[r2SCAN+rVV10] orthorhombic Tl3Ca2Cl7 (Cmmm): E_form = -1.9 eV per atom
[r2SCAN with HSE06 band edges] tetragonal AgZn2GaSe4 (I-42m), vacancy on the silver sublattice (VAg), at the chemical potential limit most favorable to the defect: defect formation energy at mid-gap = 0.18 eV